Cu₅NiSn₂ [I4/mmm, No. 139]; DFT-HSE06; volume of the unit cell 224.4 Å³; number of formula units Z 2
Ca₄SbS₂Cl [I4/mmm, No. 139]; DFT-PBEsol; volume of the unit cell 403.5 Å³; number of formula units Z 2
D022 TaPd₃; DFT-r2SCAN; volume of the unit cell (8 atoms) 121.4 Å³; volume per atom 15.18 Å³
tetragonal yttrium disilicide; r2SCAN-L; volume of the unit cell (12 atoms) 228.7 Å³
hafnium(IV) carbide [P6₃mc, No. 186]; MACE-MPA-0 (machine-learned potential); volume of the unit cell (16 atoms) 253.1 Å³
Ba₂ZrTiO₆ [P4/mmm, No. 123]; SevenNet-0 (machine-learned potential); volume of the unit cell 143.3 Å³; number of formula units Z 1
LiBaAs [P6̄m2, No. 187]; DFT-r2SCAN; volume of the unit cell 81.57 Å³; number of formula units Z 1
CaPd₄In₂Ga [R3̄m, No. 166]; DFT-r2SCAN; volume of the unit cell (hexagonal axes) 432.7 Å³; number of formula units Z 3